Computed values

We ran DFT (r2SCAN) on Ba2Nb5O9 (P4/mmm, No. 123) and found that its ρ(300 K) for 8 nm × 8 nm wire (r2SCAN, SOC-corrected where applicable) is 39.4 μΩ·cm, its electron transport relaxation time τ_tr at 300 K (Drude model, r2SCAN, incl. any SOC correction) is 21.7 fs, its ρ_ph(77 K) from Ziman's formula (r2SCAN, with any SOC correction) is 1.65 μΩ·cm, its unscreened free-carrier plasma energy (r2SCAN meta-GGA, any SOC correction included) is 3.08 eV, its phonon-limited temperature coefficient of resistivity α (300 K) is 0.451 % per K and its resistivity along the most resistive direction divided by that along the least resistive (r²SCAN, any spin-orbit correction included) is 6.37.
When YZr2Pt9 (P4/mmm, No. 123) is calculated with DFT (r2SCAN), the Y 4d electron count per atom (filled states) is 2.2, the occupied Y 4d band center relative to the Fermi level is -3.52 eV, the Zr 4d electron count per atom (filled states) is 2.9, the occupied Zr 4d band center relative to the Fermi level is -3.77 eV, the Pt 5d electron count per atom (filled states) is 9.0 and the occupied Pt 5d band center relative to the Fermi level is -3.46 eV.
As measured, unstrained V3Ni (A15, Pm-3n) has a band gap of 0 eV (a metal, no gap). When V3Ni (Pm-3n) (-3% uniaxial strain along [111], other dimensions held) is calculated with DFT (r2SCAN), the computed band-gap energy is 0.00 eV.
We ran DFT (LDA) on Hg2Ga2S3Te (P3m1) (at 1 GPa) and found that its frequency of the lowest Γ-point optical mode (negative values denote imaginary frequencies) is 10.23 1/cm.
We ran r2SCAN+rVV10 with HSE06 band edges on N on Te's site in ZnTe (P63mc) (site 2b at 1/3 2/3 0.47, in the growth that favours it most) and found that its formation energy with the Fermi level at midgap is 1.47 eV.
When CdHgZn3Se5 (R3m) is calculated with Stillinger-Weber (force field), the arithmetic mean of the Voigt and Reuss shear moduli is 27.05 GPa, the Hill-averaged Young's modulus is 70.72 GPa, the C11 is 109.2 GPa, the C12 is 45.97 GPa, the C13 is 37.60 GPa and the C33 is 92.29 GPa.
When the (112) surface plane of Na4ScAs (P4/nmm, No. 129) is calculated with DFT (r2SCAN), the E_surf is 0.35 J m⁻².
We ran r2SCAN+rVV10 on K2CuP (Cmcm, No. 63) and found that its atomic volume is 25.4 Å^3/atom.